Calculated properties

tetragonal Mn2Sb [P4/nmm] / DFT-r2SCAN / ρ 6.80 g cm⁻³ [experiment: density = 7 g/cm³ (tetragonal, 298 K)]
BaMnAsO6 [P312] / r²SCAN+U / interband part of Im ε(ω) at a photon energy of 0.5 eV 14 / interband part of Im ε(ω) at a photon energy of 0.75 eV 7.4 / interband part of Im ε(ω) at a photon energy of 1 eV 4.6 / interband part of Im ε(ω) at a photon energy of 1.25 eV 4.7 / interband part of Im ε(ω) at a photon energy of 1.5 eV 1.1 / interband part of Im ε(ω) at a photon energy of 2 eV 0.18
Pa2SI8 [C2/m] / r²SCAN+rVV10 / hull distance 72 meV per atom / energy of cohesion 3.64 eV per atom / ρ 4.77 g cm⁻³ / formation energy with SOC -1.068 eV per atom
AgZrF5 [Immm], electrons / r²SCAN+SOC / peak relaxation-time-normalized power factor at 300 K 7.8 ×10¹⁰ W/(m K² s) / peak relaxation-time-normalized power factor at 600 K 24 ×10¹⁰ W/(m K² s) / peak relaxation-time-normalized power factor at 900 K 43 ×10¹⁰ W/(m K² s)